Calculated properties

With r²SCAN, we obtain for Ir2GaB in No. 63 a volume of 12.4 Å³/atom.
Calculations on In6ICl5 in No. 12 with r²SCAN+rVV10 yield a volume of 30.6 Å³/atom.
Calculations on Ir5Pt3 in No. 123 (pressure: 7.5 GPa) with r²SCAN+SOC yield a volume of 14.3 Å³/atom.
With LDA, we obtain for SrAl2SnO6 in P-3m1 a volume of 11.9 Å³/atom.
Calculations on CdPuO4 in No. 65 with r²SCAN+U yield a volume of 14.0 Å³/atom.
With r²SCAN+D3(BJ), we obtain for α-krypton difluoride (pressure: 2 GPa) a volume of 16.4 Å³/atom.
Calculations on ordered Cs1.5Rb0.5KAs in No. 156 with r²SCAN+rVV10 yield a volume of 42.1 Å³/atom.
Calculations on InGa5P4As2 in No. 156 with PBEsol yield a volume of 21.8 Å³/atom.
With r²SCAN, we obtain for Tb2Ta2C3 in No. 12 a volume of 15.7 Å³/atom.
With r²SCAN, we obtain for GdNiSb2 in No. 129 a volume of 22.6 Å³/atom.
With r²SCAN, we obtain for SrNiSn in No. 62 a volume of 23.0 Å³/atom.
With HISS, we obtain for SrCaMgN6C6O6 in R3 a volume of 10.3 Å³/atom.
Calculations on Y2PdZn3Al4 in No. 115 with r²SCAN yield a volume of 18.3 Å³/atom.
Calculations on Y9Sb7O24 in R3 with r²SCAN yield a volume of 15.8 Å³/atom.
Calculations on Sr2Bi2O7 in No. 74 with r²SCAN+D3(BJ) yield a volume of 15.0 Å³/atom.
With r²SCAN+rVV10, we obtain for TiSn2Se6 in No. 12 a volume of 25.5 Å³/atom.